{"formula": "SrHfO₃/KNbO₃ heterojunction, coherently strained to (001)-oriented Sr₀.₅Pb₀.₅HfO₃", "xc": "a dielectric-dependent hybrid with spin–orbit coupling", "valence band discontinuity ΔEv (positive if higher in the first layer) [eV]": -0.755, "calculated bandgap of the first layer [eV]": 6.438, "calculated bandgap of the second layer [eV]": 2.697}
{"formula": "β-(In₀.₁₂₅Ga₀.₈₇₅)₂O₃/β-(Al₀.₃₇₅Ga₀.₆₂₅)₂O₃ heterojunction, coherently strained to (001)-oriented β-Ga₂O₃", "xc": "a dielectric-dependent hybrid with spin–orbit coupling", "remark": "this method failed a lab check: barrier for holes", "valence band discontinuity ΔEv (positive if higher in the first layer) [eV]": 0.036}
{"formula": "LaAl₀.₂₅Lu₀.₇₅O₃/LaAl₀.₅Y₀.₅O₃ heterojunction, coherently strained to (001)-oriented LaAl₀.₅Y₀.₅O₃", "xc": "a dielectric-dependent hybrid with spin–orbit coupling", "valence band discontinuity ΔEv (positive if higher in the first layer) [eV]": 0.516, "calculated bandgap of the first layer [eV]": 6.368, "calculated bandgap of the second layer [eV]": 6.715}
{"formula": "Ba₀.₅Pb₀.₅ZrO₃/LaScO₃ heterojunction, coherently strained to (001)-oriented LaScO₃", "xc": "a dielectric-dependent hybrid with spin–orbit coupling", "valence band discontinuity ΔEv (positive if higher in the first layer) [eV]": 0.525, "calculated bandgap of the first layer [eV]": 4.037, "calculated bandgap of the second layer [eV]": 6.168}
{"formula": "AlGaN (Al content 31.25%)/AlGaN (Al content 12.5%) heterojunction, coherently strained to (0001)-oriented GaN", "xc": "HSE06 with spin–orbit coupling", "remark": "this method failed a lab check: barrier for holes", "valence band discontinuity ΔEv (positive if higher in the first layer) [eV]": -0.112}
{"formula": "Ge/Al₀.₂₅Ga₀.₇₅P₀.₆₈₇₅Sb₀.₃₁₂₅ heterojunction, coherently strained to (110)-oriented GaAs", "xc": "HSE06 with spin–orbit coupling", "valence band discontinuity ΔEv (positive if higher in the first layer) [eV]": 0.562, "calculated bandgap of the first layer [eV]": 0.711, "calculated bandgap of the second layer [eV]": 1.50}
{"formula": "β-Ga₂O₃/β-AlIn₀.₅Ga₀.₅O₃ heterojunction, coherently strained to (2̄01)-oriented β-Ga₂O₃", "xc": "a dielectric-dependent hybrid with spin–orbit coupling", "remark": "this method failed a lab check: barrier for holes", "valence band discontinuity ΔEv (positive if higher in the first layer) [eV]": -0.217}
{"formula": "SrHf₀.₅Ti₀.₅O₃/AgNb₀.₇₅Sb₀.₂₅O₃ heterojunction, coherently strained to (001)-oriented AgNb₀.₇₅Sb₀.₂₅O₃", "xc": "a dielectric-dependent hybrid with spin–orbit coupling", "valence band discontinuity ΔEv (positive if higher in the first layer) [eV]": -0.708, "calculated bandgap of the first layer [eV]": 4.773, "calculated bandgap of the second layer [eV]": 2.569}
{"formula": "Sr₀.₅Ca₀.₅SnO₃/NaTaO₃ heterojunction, coherently strained to (001)-oriented SrTiO₃", "xc": "a dielectric-dependent hybrid with spin–orbit coupling", "valence band discontinuity ΔEv (positive if higher in the first layer) [eV]": -0.356, "calculated bandgap of the first layer [eV]": 5.00, "calculated bandgap of the second layer [eV]": 4.45}
{"formula": "Ge/Al₀.₅₆₂₅Ga₀.₄₃₇₅As₀.₇₅P₀.₂₅ heterojunction, coherently strained to (110)-oriented Ge", "xc": "HSE06 with spin–orbit coupling", "valence band discontinuity ΔEv (positive if higher in the first layer) [eV]": 1.046, "calculated bandgap of the first layer [eV]": 0.716, "calculated bandgap of the second layer [eV]": 1.965}
{"formula": "Al0.8125Ga0.1875As/GaP0.6875Sb0.3125 on GaAs(001)", "xc": "HSE06 with spin–orbit coupling", "valence band discontinuity ΔEv (positive if higher in the first layer) [eV]": -0.636, "calculated bandgap of the first layer [eV]": 1.967, "calculated bandgap of the second layer [eV]": 1.456}
{"formula": "CdSTe (Te content 18.75%)/GaSb heterojunction, coherently strained to (110)-oriented GaSb", "xc": "HSE06 with spin–orbit coupling", "valence band discontinuity ΔEv (positive if higher in the first layer) [eV]": -1.42, "calculated bandgap of the first layer [eV]": 1.38, "calculated bandgap of the second layer [eV]": 0.593}
{"formula": "KTaO₃/CaHf₀.₅Sn₀.₅O₃ heterojunction, coherently strained to (001)-oriented CaHf₀.₅Sn₀.₅O₃", "xc": "a dielectric-dependent hybrid with spin–orbit coupling", "valence band discontinuity ΔEv (positive if higher in the first layer) [eV]": 0.495, "calculated bandgap of the first layer [eV]": 3.789, "calculated bandgap of the second layer [eV]": 6.857}
{"formula": "In₀.₁₈₇₅Ga₀.₈₁₂₅As₀.₇₅P₀.₂₅/GeSn (Sn content 9.375%) heterojunction, coherently strained to (110)-oriented Ge₀.₉₀₆₂₅Sn₀.₀₉₃₇₅", "xc": "HSE06 with spin–orbit coupling", "valence band discontinuity ΔEv (positive if higher in the first layer) [eV]": -0.725, "calculated bandgap of the first layer [eV]": 1.143, "calculated bandgap of the second layer [eV]": 0.363}
{"formula": "InAlP (In content 43.75%)/AlGaAs (Al content 87.5%) heterojunction, coherently strained to (001)-oriented GaAs", "xc": "HSE06 with spin–orbit coupling", "valence band discontinuity ΔEv (positive if higher in the first layer) [eV]": -0.327, "calculated bandgap of the first layer [eV]": 2.177, "calculated bandgap of the second layer [eV]": 1.965}
{"formula": "Al₀.₂₅Ga₀.₇₅As₀.₉₃₇₅Sb₀.₀₆₂₅/Ge heterojunction, coherently strained to (110)-oriented GaAs", "xc": "HSE06 with spin–orbit coupling", "valence band discontinuity ΔEv (positive if higher in the first layer) [eV]": -0.635, "calculated bandgap of the first layer [eV]": 1.50, "calculated bandgap of the second layer [eV]": 0.711}
{"formula": "PbHf₀.₅Ti₀.₅O₃/BaSnO₃ heterojunction, coherently strained to (001)-oriented NdScO₃", "xc": "a dielectric-dependent hybrid with spin–orbit coupling", "valence band discontinuity ΔEv (positive if higher in the first layer) [eV]": 1.476, "calculated bandgap of the first layer [eV]": 3.284, "calculated bandgap of the second layer [eV]": 3.632}
{"formula": "PbZr₀.₂₅Sn₀.₇₅O₃/LaScO₃ heterojunction, coherently strained to (001)-oriented PbZr₀.₂₅Sn₀.₇₅O₃", "xc": "a dielectric-dependent hybrid with spin–orbit coupling", "valence band discontinuity ΔEv (positive if higher in the first layer) [eV]": 0.658, "calculated bandgap of the first layer [eV]": 3.789, "calculated bandgap of the second layer [eV]": 6.131}
{"formula": "β-Al₀.₇₅In₀.₂₅GaO₃/β-Al₀.₅In₀.₂₅Ga₁.₂₅O₃ heterojunction, coherently strained to (2̄01)-oriented β-Ga₂O₃", "xc": "a dielectric-dependent hybrid with spin–orbit coupling", "remark": "this method failed a lab check: barrier for holes", "valence band discontinuity ΔEv (positive if higher in the first layer) [eV]": -0.103}
{"formula": "La0.5Bi0.5Sc0.25In0.75O3/BiSc0.25In0.75O3 on La0.5Bi0.5Sc0.25In0.75O3(001)", "xc": "a dielectric-dependent hybrid with spin–orbit coupling", "valence band discontinuity ΔEv (positive if higher in the first layer) [eV]": -0.028, "calculated bandgap of the first layer [eV]": 3.959, "calculated bandgap of the second layer [eV]": 3.587}
{"formula": "Ba₀.₅Sr₀.₅Zr₀.₂₅Ge₀.₇₅O₃/NaTaO₃ heterojunction, coherently strained to (001)-oriented Ba₀.₅Sr₀.₅Zr₀.₂₅Ge₀.₇₅O₃", "xc": "a dielectric-dependent hybrid with spin–orbit coupling", "valence band discontinuity ΔEv (positive if higher in the first layer) [eV]": 0.315, "calculated bandgap of the first layer [eV]": 4.265, "calculated bandgap of the second layer [eV]": 4.309}
{"formula": "CaHfO3/K0.5Ag0.5SbO3 on SrTiO3(001)", "xc": "a dielectric-dependent hybrid with spin–orbit coupling", "valence band discontinuity ΔEv (positive if higher in the first layer) [eV]": -0.729, "calculated bandgap of the first layer [eV]": 6.712, "calculated bandgap of the second layer [eV]": 1.165}
{"formula": "β-Al0.25In0.5Ga1.25O3/β-Al0.5In0.25Ga1.25O3 on β-Al0.25In0.25Ga1.5O3(010)", "xc": "a dielectric-dependent hybrid with spin–orbit coupling", "remark": "this method failed a lab check: barrier for holes", "valence band discontinuity ΔEv (positive if higher in the first layer) [eV]": 0.0503}
{"formula": "La₀.₅Bi₀.₅Al₀.₇₅Sc₀.₂₅O₃/KTa₀.₅Nb₀.₅O₃ heterojunction, coherently strained to (001)-oriented SrTiO₃", "xc": "a dielectric-dependent hybrid with spin–orbit coupling", "valence band discontinuity ΔEv (positive if higher in the first layer) [eV]": 0.556, "calculated bandgap of the first layer [eV]": 4.232, "calculated bandgap of the second layer [eV]": 3.378}